DFT results

* Ga4 In2 S3 Se2 Te1 (Cm, monoclinic): optB88-vdW (remark: doubtful: it includes the strain energy of another functional's geometry) formation energy referenced to the Cm phases of InGa2Te2Se and InGa2S2Se 8.321 meV/atom